DFT results

Q: What does BLYP give for In2Ni3PtZr2 (P-4m2)?
A: The energy of formation is -0.48 eV/atom.

Task: estimate the r2SCAN+rVV10 result for MnRbS3Th (Cmcm).
Answer: mean Bader basin volume (Rb) 27.7 Å³, mean Bader basin volume (Mn) 13.7 Å³, mean Bader basin volume (Th) 21.3 Å³ and mean Bader basin volume (S) 32.0 Å³

Q: What does r2SCAN+rVV10 with HSE06 band edges give for a Se-on-In antisite defect in In2SSe2 (C2/m) (4i, frac. coords. 0.12 0 0.44, growth conditions minimizing the defect's E_form) (remark: The perfect crystal gains by a distortion that a defect or a carrier set off in another calculation, so it is probably unstable at 0 K, and these numbers are for the undistorted form)?
A: The formation energy with Fermi level at valence band top (charge +1) is -0.02 eV, the formation energy with Fermi level at valence band top (charge 0) is 0.96 eV and the formation energy with Fermi level at valence band top (charge -1) is 2.13 eV.

Task: estimate the HSE06 result for Sr2MgAg (P4mm).
Answer: bulk modulus 22 GPa

Task: estimate the r²SCAN result for Mg3Ag3Ga8 (Immm).
Answer: nearest neighbours (Ga–Ga) 2.48 Å, nearest neighbours (Ag–Ga) 2.68 Å, nearest neighbours (Ag–Ag) 2.82 Å, nearest neighbours (Mg–Ag) 3.02 Å and nearest neighbours (Mg–Ga) 3.03 Å

Task: estimate the r2SCAN+U result for MnO4Pt (I41md).
Answer: mean electron mass 0.55 m_e

Q: What does PBEsol give for Au2CuSn (P4/mmm)?
A: The energy of formation is -0.02 eV/atom.

Q: What does r2SCAN+U give for Cl6In2U (P21/c)?
A: The energy of formation is -1.61 eV/atom.